Computed values

| Compound | Space group | Case | Theory | Result |
|---|---|---|---|---|
| monoclinic La4N2Te2Se | C2/m | holes | HSE06+SOC | Seebeck coefficient at 600 K (doping 1e+18 per cm³) 585 μV/K; Seebeck coefficient at 600 K (doping 1e+19 per cm³) 389 μV/K; Seebeck coefficient at 600 K (doping 1e+20 per cm³) 211 μV/K; Seebeck coefficient at 600 K (doping 1e+21 per cm³) 77 μV/K |
| tetragonal Ga2FeS4 | I-42m | - | DFT (r2SCAN) | electron mass (in the ab plane) 1.5 m_e; electron mass (along c) 0.85 m_e |